Calculated properties

According to r2SCAN+rVV10, C$_{12}$H$_{17}$OP (P2$_1$) has a m$_h$* (∥ b) of 1.9 m_0 and an a-axis hole effective mass of 4.7 m_0. According to r2SCAN shifted to the HSE06 gap, CoInTiSe$_3$ (P2$_1$/m) has a calculated offset of the absorption onset above the band gap of 0.05 eV, a threshold energy for direct absorption of 10 per micrometer of 1.22 eV, a 589 nm absorption coefficient due to k-conserving transitions of 33 per μm and a η$_{max}$ of an ideal 0.5 μm thick solar cell (direct transitions only) of 29.9 %. According to r2SCAN+rVV10, Y$_3$Ge$_5$(011) (Fdd2) with a SrNbO$_3$(010) (Pnma) overlayer has a work of separation of 1.99 J m-2, a shortest nearest-neighbour distance across the interface of 2.30 Å and a contact potential V$_c$ of -1.03 eV. According to r2SCAN + spin-orbit coupling, CdZnO$_2$ (P$\bar{4}$m2) (remark: The undoped crystal's own electrons and holes change the coefficient by 10 μV/K or more up to 10¹⁹ per cm³ at 600 K and up to 10²⁰ at 900 K, and the second set's often at heavier doping and lower temperature too. Those values, of which some even have their sign reversed, hang on the gap, and on giving electrons and holes the same relaxation time. r2SCAN usually makes a gap too narrow. HSE06 gives these bands a gap of 1.44 eV) has an intrinsic σ/τ along the a axis at room temperature of 0.0022 ×10¹⁸ per Ω m s, an intrinsic σ/τ along the a axis at 600 K of 0.20 ×10¹⁸ per Ω m s, an intrinsic σ/τ along the a axis at 900 K of 1.0 ×10¹⁸ per Ω m s, a σ$_c$/τ (undoped, 300 K) of 0.0018 ×10¹⁸ per Ω m s, a σ$_c$/τ (undoped, 600 K) of 0.17 ×10¹⁸ per Ω m s and a σ$_c$/τ (undoped, 900 K) of 0.93 ×10¹⁸ per Ω m s. At the DFT (r2SCAN) level, Mg2HfAlB8 (P6/mmm) shows a modulus of elasticity in shear of 140 GPa and a Young's modulus of 334 GPa. According to DFT (r2SCAN), Na$_3$Nd$_2$TbS$_6$ (C2/m) (remark: 4f levels left out) has an E$_{hull}$ of 3 meV/atom and a density of 4.10 g/cm3. At the DFT (LDA) level, CaZnSn (P6$_3$mc) (pressure: 0.5 GPa) shows a softest optical mode frequency at q = 0 (negative if unstable) of 93.32 1/cm. At the DFT (r2SCAN) level, Li$_5$Zr$_3$S$_8$ (R$\bar{3}$m) shows a ΔH$_f$ of -1.7 eV/atom. At the r2SCAN with HSE06 band edges level, interstitial Cu in AgPO3 (P21/c) (in the growth that favours it most) (remark: further charges may be stable) shows a formation energy at the VBM for charge state +1 of -0.28 eV and a formation energy at the VBM for charge state -1 of 6.50 eV. At the DFT (r2SCAN) level, the (10$\bar{1}$2) facet of ScTi$_3$N$_2$ (P6$_3$/mmc) shows a workfunction of 3.4 eV. According to hybrid DFT (HSE06), a $\mathrm{v_{Si}}$-$\mathrm{B_{Ge}}$ pair in zinc-blende SiGe (F$\bar{4}$3m) (chemically ordered alloy) (remark: another spin is within 0.1 eV) has a total magnetisation (charge state -1) of 2 μ_B. At the DFT (r2SCAN) level, NbVGaC (P63mc) shows a main component V$_{zz}$ of the EFG tensor at Nb of 4.99 ×10²¹ V/m², an EFG asymmetry (Nb) of 0.00, a size of the Nb NMR quadrupolar coupling C$_Q$ of 38.6 MHz, a highest pure quadrupole resonance frequency of niobium of 6.43 MHz, a main component V$_{zz}$ of the EFG tensor at V of 0.35 ×10²¹ V/m² and an EFG asymmetry (V) of 0.00.